Computed values

| formula | symmetry | system | theory | phonon-limited resistivity at 77 K from the Ziman formula (r2SCAN, including any spin-orbit correction) [μΩ·cm] |
|---|---|---|---|---|
| TaMn | Pm-3m | spin-orbit: if heavy | the Boltzmann equation for a metal (r²SCAN, scaled by Ziman's formula, with PBEsol's spin-orbit correction) | 0.54 |
| ScHf2ZrC4 | R-3m | spin-orbit: if heavy | the Boltzmann equation for a metal (r²SCAN, scaled by Ziman's formula, with PBEsol's spin-orbit correction) | 0.67 |